Computed values

| Crystal | Theory | E$_v$(film) - E$_v$(substrate) [eV] | E$_c$(film) - E$_c$(substrate) [eV] |
|---|---|---|---|
| Ba$_3$W$_2$O$_9$ (01-12) [R-3c] on AlNbO$_4$ (110) [C2/m] | r2SCAN+rVV10 with HSE06 band edges | -0.258 | -0.450 |
| CdZnTe$_2$ (001) [P-4m2] [zincblende (100)] on BaO (100) [Fm-3m] | r2SCAN+rVV10 with HSE06 band edges | 1.43 | -0.26 |
| TeO$_3$ (0001) [R-3c] on BN (0001) [P6$_3$/mmc] | r2SCAN+rVV10 with HSE06 band edges | -2.39 | -4.76 |
| CaHCl (001) [P4/nmm] on K$_2$PaF$_7$ (11-1) [C2/c] | r2SCAN+rVV10 with HSE06 band edges | 3.01 | 2.01 |